Simulation summary

MnPd8 [I4/mmm, No. 139] by r²SCAN => conventional cell volume 268.3 Å³, number of atoms in the cell 18
Au4OS [P-43m, No. 215] by PBEsol+D3(BJ) => cell volume (Z = 1) 117.5 Å³
TiIn7Cd8Cs8F48 [P-1, No. 2] by r²SCAN => unit cell volume 1289 Å³, number of atoms in the cell 72
Mo4WS10 [Cm, No. 8] by PBE+D3(BJ) => unit cell volume 516.3 Å³, number of atoms in the cell 30
Zn4TeSSe2 [P1, No. 1] by PET-OMat-S (machine-learned potential) => volume of the unit cell 386.4 Å³, number of atoms in the cell 16, volume per atom 24.15 Å³
Ga20AgY11O48 [C2, No. 5] by r2SCANh => unit cell volume 1848 Å³, number of atoms in the cell 160, volume per atom 11.55 Å³
Pt2CuZn5 [I4/mmm] by vdW-DF-cx => cell volume (16 atoms) 216.2 Å³
PbFeO(BO3) [Pnma] by r2SCAN0 => conventional cell volume (28 atoms) 349.7 Å³
SrB2S4 [Cccm, No. 66] by PET-MAD-S 1.6 (machine-learned potential) => unit cell volume (28 atoms) 548.2 Å³
MnB4 (manganese tetraboride) [P2_1/c, No. 14] by HSE06+D3 => volume of the unit cell 138.8 Å³, number of formula units Z 4
SrTeF6 [Fm-3m] by r²SCAN => volume of the unit cell (32 atoms) 724.4 Å³
Nb2ZrB4 [Immm, No. 71] by r²SCAN => unit cell volume 152.9 Å³, number of atoms in the cell 14
Sb4SeTe5 [Imm2, No. 44] by r²SCAN => unit-cell volume 619.9 Å³, number of atoms in the cell 20, volume per atom 31.00 Å³
ZrSrTeO6 [P312, No. 149] by HSE06 => unit cell volume 133.7 Å³, number of atoms in the cell 9, volume per atom 14.86 Å³
AcGe2 [P6/mmm, No. 191] by r²SCAN => volume of the unit cell (Z = 1) 79.20 Å³
GaAl2As3 [C222] by r²SCAN => unit cell volume 548.3 Å³, number of formula units Z 4